When the Pt6HfY (0001) surface [R-3m] is calculated with DFT-r2SCAN, the surface energy is 1.67 J/m².